Simulation summary

r2SCAN meta-GGA predicts that the titanium nickel boride TiNiB (Cmcm, #63) has a theoretical VBM–CBM gap of 0.00 eV.

PBE0-1/3 gives the potassium gallium sulfide KGaS$_{3}$ (Cmc2$_{1}$, #36) a theoretical VBM–CBM gap of 2.78 eV.